MgAuSb [F-43m] by DFT (LDA) -> unit cell volume 261.3 Å³, number of formula units Z 4, volume per atom 21.78 Å³
Pd2In [P63/mmc] by DFT-PBE -> unit cell volume 103.7 Å³, number of atoms in the cell 6